r²SCAN with HSE06 band edges gives a Tl self-interstitial (Tlᵢ) in CdN₃O₆Tl in R3, No. 146 a zero-phonon line for hole capture in charge state 0 of 2.51 eV, a relaxation energy E_rel (hole capture, initial charge 0) of 1.17 eV, an average vibrational quantum for hole capture by a center of charge 0 of 85 meV, a PL peak position for radiative hole capture by the 0 charge state of 1.34 eV and a PL band width W(300 K) for hole capture by the 0 state of 0.77 eV.
r²SCAN with HSE06 band edges predicts that B vacancy in B6As in R-3m (site 18h at 0.1 0.9 0.38) (remark: further charges may be stable) has a zero-phonon line for hole capture in charge state -1 of 2.05 eV, a relaxation energy E_rel (hole capture, initial charge -1) of 0.27 eV, an average vibrational quantum for hole capture by a center of charge -1 of 60 meV, a Huang–Rhys factor (lower bound) for hole capture in the -1 charge state of 4.5, a classical activation energy for non-radiative capture of a hole by the defect with charge -1 of 2.97 eV and a PL peak position for radiative hole capture by the -1 charge state of 1.78 eV.
r²SCAN with HSE06 band edges gives an interstitial H atom (Hᵢ) in AgMoO₆P in P2₁/c, No. 14 (remark: further charges may be stable) a zero-phonon line for hole capture in charge state 0 of 2.00 eV, a relaxation energy E_rel (hole capture, initial charge 0) of 0.66 eV, an average vibrational quantum for hole capture by a center of charge 0 of 100 meV, a classical activation energy for non-radiative capture of a hole by the defect with charge 0 of 0.69 eV, a PL peak position for radiative hole capture by the 0 charge state of 1.34 eV and a PL band width W(300 K) for hole capture by the 0 state of 0.62 eV.
r²SCAN with HSE06 band edges gives N on O's site in ScVO2(SeO3)2 in P21/c (site 4e at 0.5 0.57 0.97) a zero-phonon energy for electron capture at a centre of charge 0 of 2.39 eV, a Franck–Condon relaxation energy on electron trapping by the 0 charge state of 0.97 eV, an average vibrational quantum for electron capture by a centre of charge 0 of 64 meV, a lower bound to the Huang-Rhys S factor for electron capture at a centre in charge state 0 of 15.3, a classical barrier for nonradiative electron capture in the 0 charge state of 0.52 eV and a luminescence band maximum for radiative capture of an electron by the defect with charge 0 of 1.42 eV.
r²SCAN with HSE06 band edges gives a C dopant on an O site (C_O) in CaO₇P₂Pd in Imma, No. 74 (site 16j at 0.22 0.14 0.44) (remark: further charges may be stable) a zero-phonon line for hole capture in charge state -1 of 1.57 eV, a relaxation energy E_rel (hole capture, initial charge -1) of 0.73 eV, an average vibrational quantum for hole capture by a center of charge -1 of 77 meV, a Huang–Rhys factor (lower bound) for hole capture in the -1 charge state of 9.6, a classical activation energy for non-radiative capture of a hole by the defect with charge -1 of 0.24 eV and a PL peak position for radiative hole capture by the -1 charge state of 0.83 eV.
r²SCAN+rVV10 with HSE06 band edges predicts that a C dopant on an O site (C_O) in Bi₆O₁₂W in R3̄, No. 148 (site 18f at 0.04 0.17 0.88) (remark: further charges may be stable) has a zero-phonon energy for electron capture at a centre of charge -1 of 1.97 eV, a Franck–Condon relaxation energy on electron trapping by the -1 charge state of 0.80 eV, an average vibrational quantum for electron capture by a centre of charge -1 of 53 meV, a lower bound to the Huang-Rhys S factor for electron capture at a centre in charge state -1 of 15.2, a classical barrier for nonradiative electron capture in the -1 charge state of 0.43 eV and a luminescence band maximum for radiative capture of an electron by the defect with charge -1 of 1.18 eV.
r²SCAN with HSE06 band edges predicts that an O self-interstitial (Oᵢ) in AgAlGe₂O₆ in C2/c, No. 15 (remark: further charges may be stable) has a zero-phonon energy for electron capture at a centre of charge -1 of 1.12 eV, a Franck–Condon relaxation energy on electron trapping by the -1 charge state of 0.98 eV, an average vibrational quantum for electron capture by a centre of charge -1 of 59 meV, a lower bound to the Huang-Rhys S factor for electron capture at a centre in charge state -1 of 16.7 and a classical barrier for nonradiative electron capture in the -1 charge state of 0.00 eV.
r²SCAN with HSE06 band edges predicts that a Se-on-Zn antisite (Se_Zn) in S₃SeZn₄ in R3m, No. 160 (site 3a at 0 0 0.5) (remark: further charges may be stable) has a zero-phonon line for hole capture in charge state -1 of 1.68 eV, a relaxation energy E_rel (hole capture, initial charge -1) of 1.00 eV, an average vibrational quantum for hole capture by a center of charge -1 of 17 meV, a Huang–Rhys factor (lower bound) for hole capture in the -1 charge state of 60.5, a classical activation energy for non-radiative capture of a hole by the defect with charge -1 of 0.11 eV and a PL peak position for radiative hole capture by the -1 charge state of 0.68 eV.
HSE06 gives a Ti dopant on a Zn site (Ti_Zn) in TeZn a zero-phonon energy for electron capture at a centre of charge +1 of 1.65 eV, a Franck–Condon relaxation energy on electron trapping by the +1 charge state of 0.21 eV, an average vibrational quantum for electron capture by a centre of charge +1 of 20 meV, a lower bound to the Huang-Rhys S factor for electron capture at a centre in charge state +1 of 10.5, a classical barrier for nonradiative electron capture in the +1 charge state of 2.41 eV and a luminescence band maximum for radiative capture of an electron by the defect with charge +1 of 1.44 eV.
r²SCAN with HSE06 band edges gives O vacancy in Lu3Al5O12 in Ia-3d (remark: further charges may be stable) a zero-phonon line for hole capture in charge state +1 of 3.43 eV, a relaxation energy E_rel (hole capture, initial charge +1) of 1.78 eV, an average vibrational quantum for hole capture by a center of charge +1 of 50 meV, a Huang–Rhys factor (lower bound) for hole capture in the +1 charge state of 35.7, a classical activation energy for non-radiative capture of a hole by the defect with charge +1 of 0.38 eV and a PL peak position for radiative hole capture by the +1 charge state of 1.65 eV.
r²SCAN with HSE06 band edges gives a Eu dopant on a Ca site (Eu_Ca) in CaSiSr in Pnma, No. 62 a zero-phonon energy for electron capture at a centre of charge +1 of 0.66 eV, a Franck–Condon relaxation energy on electron trapping by the +1 charge state of 0.08 eV, a luminescence band maximum for radiative capture of an electron by the defect with charge +1 of 0.57 eV and a PL FWHM (300 K, electron capture, initial charge +1) of 0.15 eV.
r²SCAN with HSE06 band edges predicts that Li on Be's site in wurtzite BeSe in P63mc (remark: further charges may be stable) has a zero-phonon energy for electron capture at a centre of charge 0 of 3.90 eV.
r²SCAN with HSE06 band edges gives a N dopant on an O site (N_O) in O₆Sc₃Y in P2₁/m, No. 11 (site 2e at 0.92 0.25 0.59) a zero-phonon energy for electron capture at a centre of charge 0 of 2.40 eV.
r²SCAN with HSE06 band edges gives an O-on-F antisite (O_F) in apatite-type FO₁₂Sr₅V₃ a zero-phonon energy for electron capture at a centre of charge 0 of 2.87 eV, a Franck–Condon relaxation energy on electron trapping by the 0 charge state of 1.27 eV, an average vibrational quantum for electron capture by a centre of charge 0 of 35 meV, a lower bound to the Huang-Rhys S factor for electron capture at a centre in charge state 0 of 36.7 and a luminescence band maximum for radiative capture of an electron by the defect with charge 0 of 1.59 eV.
r²SCAN+rVV10 with HSE06 band edges gives the P vacancy (V_P) in InP (remark: further charges may be stable) a zero-phonon line for hole capture in charge state -1 of 0.87 eV, a relaxation energy E_rel (hole capture, initial charge -1) of 0.39 eV, an average vibrational quantum for hole capture by a center of charge -1 of 14 meV, a Huang–Rhys factor (lower bound) for hole capture in the -1 charge state of 28.5, a classical activation energy for non-radiative capture of a hole by the defect with charge -1 of 0.15 eV and a PL peak position for radiative hole capture by the -1 charge state of 0.48 eV.
r²SCAN with HSE06 band edges predicts that an interstitial H atom (Hᵢ) in CoSb2-type P₂Rh (remark: further charges may be stable) has a zero-phonon line for hole capture in charge state -1 of 0.55 eV, a relaxation energy E_rel (hole capture, initial charge -1) of 0.22 eV, an average vibrational quantum for hole capture by a center of charge -1 of 52 meV, a Huang–Rhys factor (lower bound) for hole capture in the -1 charge state of 4.1, a classical activation energy for non-radiative capture of a hole by the defect with charge -1 of 0.13 eV and a PL peak position for radiative hole capture by the -1 charge state of 0.34 eV.